Calculated properties

## Ni3PtGe2Si2 (Amm2, no. 38)
r2SCAN results
unit cell volume (Z = 2): 207.9 Å³
volume per atom: 12.99 Å³